SevenNet-0 (machine-learned potential) gives Ag₅Hg₄ in I4/mmm, No. 139 a unit cell volume (Z = 2) of 367.9 Å³.
r²SCAN predicts that Ca(HSeO3)2·H2O in P-1 has a unit cell volume of 328.2 Å³ and a number of atoms in the cell of 28.
r²SCAN gives Tc₂MoC₂ in P6̄m2, No. 187 a unit cell volume of 109.2 Å³ and a number of atoms in the cell of 10.
r²SCAN+rVV10 gives AlMoO₇P in P1, No. 1 a unit cell volume (Z = 8) of 1155 Å³ and a volume per atom of 14.44 Å³.
PET-MAD-S 1.6 (machine-learned potential) predicts that Mg₅HgTe₆ in Cm, No. 8 has a unit cell volume of 816.2 Å³ and a number of atoms in the cell of 24.
PBE+D3(BJ) gives Nb₃TaS₄Se₄ in P3m1, No. 156 a unit cell volume of 239.8 Å³ and a number of formula units Z of 1.
GGA-PBEsol gives GdCuOSe in P4/nmm a unit cell volume (Z = 2) of 128.8 Å³ and a volume per atom of 16.09 Å³.
r²SCAN predicts that NiAlP in P4/nmm, No. 129 has a unit cell volume of 78.35 Å³ and a number of atoms in the cell of 6.
r²SCAN predicts that Ru2Ni4Al2C in P4/mmm has a unit cell volume (Z = 1) of 103.9 Å³.
r²SCAN+rVV10 predicts that Rb4P3 in Cmcm has a unit cell volume of 917.6 Å³ and a number of formula units Z of 4.
r²SCAN predicts that TaThN₃ in Imma, No. 74 has a unit cell volume of 261.8 Å³ and a number of formula units Z of 4.
HSE06 predicts that AcOH in R3̄m, No. 166 has a unit cell volume (hexagonal axes) of 316.1 Å³ and a number of formula units Z of 6.
GGA-PBEsol gives In6PSb5 in C222 a unit cell volume (Z = 2) of 789.8 Å³.
vdW-DF-cx gives MnB₄ in P2₁/c, No. 14 a unit cell volume (Z = 4) of 143.6 Å³.
HSE06 gives Cd₂MgS₃ in Cmc2₁, No. 36 a unit cell volume (24 atoms) of 588.2 Å³.
r²SCAN predicts that NiAs-type CuSn has a unit cell volume (Z = 2) of 74.40 Å³.